Calculated properties

## Ag1 As2 Au1 Ca2 (space group P$\bar{6}$m2, No. 187)
PBEsol results
unit cell volume: 130.4 Å³
number of formula units Z: 1

## B1 Mg2 N3 Zn1 (space group P$\bar{6}$m2, No. 187)
r2SCAN+rVV10 results
unit cell volume: 84.07 Å³
number of formula units Z: 1

## Ca2 O6 Ta1 V1 (space group P2$_1$/c, No. 14)
PBE results
volume of the unit cell (Z = 2): 236.4 Å³

## Au1 Hf2 Rh2 (space group P4/mbm, No. 127)
r2SCAN results
volume of the unit cell (10 atoms): 176.1 Å³
volume per atom: 17.61 Å³